Computed values

* monoclinic BaSiSe₃ (C2/m): r2SCAN+rVV10 G-modulus 14.3 GPa, E 37.4 GPa, Poisson's ratio (μ) 0.31, crystallographic density Dx 4.72 g/cm³, incompressibility K 30.7 GPa, A^U 0.93